Calculations on MgCu2S2 (P-3m1, no. 164) with DFT (r2SCAN) yield a cell volume (5 atoms) of 77.45 Å³ and a volume per atom of 15.49 Å³. With PET-OMat-S (machine-learned potential), we obtain for Mn2AlZn (P4/mmm) a cell volume of 52.87 Å³ and a number of formula units Z of 1. Calculations on Hf4BN2 (Cmcm, no. 63) with DFT (r2SCAN) yield a cell volume (28 atoms) of 380.2 Å³. Calculations on In3AlPAs3 (Pm, no. 6) with DFT (PBE) yield a cell volume of 216.9 Å³ and a number of formula units Z of 1.